DFT results

Crystal & Space group & Method & Remark & Mixing enthalpy with respect to I-4 Ag2TlAlS4 and I-4 Cu2TlAlS4 [meV/atom] \\
\hline
CuAgTlAlS4 & I-4 & r2SCAN+D3(BJ) & doubtful: it includes the strain energy of another functional's geometry & -4.782 \\